Computed values

Q: What does r2SCAN meta-GGA give for Mn3B4 (Immm)?
A: The permittivity at 633 nm (ε1) is 1.2 and the permittivity at 633 nm (ε2) is 20.

Task: estimate the r2SCAN meta-GGA result for Fe2MnGa (P4/mmm).
Answer: permittivity at 633 nm (ε1) -4.8 and permittivity at 633 nm (ε2) 21

Task: estimate the r2SCAN meta-GGA result for La2MgRh4Si3 (P-4m2).
Answer: permittivity at 633 nm (ε1) 1.9 and permittivity at 633 nm (ε2) 17

Q: What does r2SCAN meta-GGA give for NbRu2Ir (P4/mmm)?
A: The permittivity at 633 nm (ε1) is 6.7 and the permittivity at 633 nm (ε2) is 32.

Task: estimate the r2SCAN meta-GGA result for Li8HgAl2 (R-3m).
Answer: permittivity at 633 nm (ε1) -11 and permittivity at 633 nm (ε2) 3.6

Q: What does r2SCAN meta-GGA give for YIrAsO (P4/nmm)?
A: The permittivity at 633 nm (ε1) is 8.5 and the permittivity at 633 nm (ε2) is 6.0.

Task: estimate the r2SCAN meta-GGA result for LaAl3Ge2 (P6_3/mmc).
Answer: permittivity at 633 nm (ε1) -9.6 and permittivity at 633 nm (ε2) 19

Q: What does r2SCAN meta-GGA give for CaLaIrCu (Amm2)?
A: The permittivity at 633 nm (ε1) is 1.3 and the permittivity at 633 nm (ε2) is 18.

Task: estimate the r2SCAN meta-GGA result for ordered Hf0.75Ti0.25Pt (Pm).
Answer: permittivity at 633 nm (ε1) 5.5 and permittivity at 633 nm (ε2) 21

Q: What does r2SCAN meta-GGA give for PtAgAu (C2/m)?
A: The permittivity at 633 nm (ε1) is -7.4 and the permittivity at 633 nm (ε2) is 24.

Task: estimate the r2SCAN meta-GGA result for Ba3Sc2O7 (I4/mmm).
Answer: permittivity at 633 nm (ε1) 1.0 and permittivity at 633 nm (ε2) 0.86

Task: estimate the r2SCAN meta-GGA result for Y5Sn4 (P6_3/mcm).
Answer: permittivity at 633 nm (ε1) 1.8 and permittivity at 633 nm (ε2) 20